crystal, symmetry, functional, remark, result
CaCoIr, "Imma, orthorhombic", r2SCAN, -, unit cell volume 202.8 Å³; number of atoms in the cell 12
Ga3SbAs2, "I-4m2, tetragonal", PET-OMAD-S (machine-learned potential), -, unit cell volume (Z = 2) 294.8 Å³
LiSrVO4, "P2_1/c, monoclinic", r2SCAN, -, cell volume V (28 atoms) 379.7 Å³; volume per atom 13.56 Å³
MnCoPtNi, P-1, HSE06, -, cell volume (Z = 1) 54.61 Å³
LiAg4H5, "I4/m, tetragonal", r2SCAN, -, unit-cell volume (20 atoms) 217.2 Å³
Pb2Zn2S3Se, "R3m, rhombohedral", MACE-MPA-0+D3(BJ) (machine-learned potential), -, volume of the unit cell (hexagonal axes) 507.2 Å³; number of formula units Z 3
Si2NH7, P21, r2SCAN+D4, -, unit cell volume 227.0 Å³; number of formula units Z 2
InGa3(BO3)4, "P2_1/c, monoclinic", r2SCAN+rVV10, -, volume of the conventional unit cell 358.8 Å³; number of formula units Z 2; volume per atom 8.970 Å³
SrIn2SnO6, "R-3, rhombohedral", r2SCAN, -, cell volume (hexagonal axes) 467.3 Å³; number of atoms in the cell 30
alpha-AlF3, -, r2SCAN, -, unit cell volume (hexagonal axes) 257.8 Å³; number of atoms in the cell 24
Li2InAlSSe3, "P1, triclinic", PBEsol, -, unit cell volume 188.7 Å³; number of formula units Z 1
In2NAs, "R3m, rhombohedral", PBEsol, -, volume of the conventional unit cell (hexagonal axes) 261.4 Å³; number of formula units Z 3
Cs2TcI6, P-3m1, r2SCAN+rVV10, -, cell volume (Z = 1) 370.2 Å³
BiAlO3, "Pcca, orthorhombic", PBEsol, -, cell volume V 264.7 Å³; number of atoms in the cell 20
KPt5, "P6/mmm, hexagonal", r2SCAN, -, cell volume 111.6 Å³; number of formula units Z 1
Ta2Ir, "I4/mmm, tetragonal", HSE06, -, conventional cell volume 100.3 Å³; number of formula units Z 2
CaLu2S4, "C2/m, monoclinic", r2SCAN, -, unit cell volume 343.6 Å³; number of formula units Z 2
NdPt2, "Fd-3m, cubic", PBE0, -, cell volume (Z = 8) 463.7 Å³; volume per atom 19.32 Å³
MnNi4Ga3, "R-3m, rhombohedral", r2SCAN, -, unit cell volume (hexagonal axes) 287.5 Å³; number of atoms in the cell 24
Ti2ReAl, "Fm-3m, cubic", PBEsol, -, unit cell volume 241.4 Å³; number of formula units Z 4
ZrSnTe4, P-4m2, PET-MAD-S 1.6 (machine-learned potential), -, unit cell volume 192.4 Å³; number of formula units Z 1
TiMn2Co4Si, P4/mmm, r2SCAN, -, cell volume 93.12 Å³; number of formula units Z 1
Ba2PdThO6, Fm-3m, HSE06, -, unit cell volume (Z = 4) 609.2 Å³
Nb2VIn, "P4/mmm, tetragonal", r2SCAN, -, cell volume 70.88 Å³; number of atoms in the cell 4
Ag2Tl, Cm, PET-OMat-S (machine-learned potential), -, conventional cell volume 264.6 Å³; number of formula units Z 4
FeSi-type MnSi, -, rVV10, -, volume of the conventional unit cell 93.20 Å³; number of formula units Z 4
Yb2ScInO, P4/mmm, r2SCAN, -, cell volume 101.0 Å³; number of formula units Z 1
ScBN2, "P-62m, hexagonal", r2SCAN+rVV10, -, volume of the unit cell 128.6 Å³; number of formula units Z 3; volume per atom 10.72 Å³
LaAgOSe, "P4/nmm, tetragonal", MS1, -, unit-cell volume 159.8 Å³; number of atoms in the cell 8; volume per atom 19.97 Å³
Ba2LaRuO6, "Fm-3m, cubic", r2SCAN, not the ground state, unit-cell volume (40 atoms) 631.2 Å³
K3Cl2Br, I4/mmm, PBE, -, volume of the unit cell (Z = 2) 410.4 Å³
La4Au3Ge, "Pmm2, orthorhombic", r2SCAN, -, volume of the unit cell (8 atoms) 222.7 Å³